DFT results

| Formula | Symmetry | Case | Method | E_em(Mn²⁺) from r²SCAN+U [eV] |
|---|---|---|---|---|
| CaBi₂Se₂F₄ | I4/mmm | - | r2SCAN+U, scaled to measurement | 2.32 |
| ordered Mg₀.₂Zn₀.₈Se | Pmn2₁ | ion: Mn2+ | r2SCAN+U, scaled to measurement | 1.74 |